DFT results

A15 Ta3Sb by r2SCAN => shear modulus μ 92 GPa, modulus of elasticity 239 GPa
La3Ni2Ru2P4 (P-3m1, No. 164) by r2SCAN => shear modulus μ 53.9 GPa, modulus of elasticity 142 GPa, Poisson ratio 0.31, theoretical density 6.89 g/cm³, hydrostatic bulk modulus 127 GPa, A^U 0.27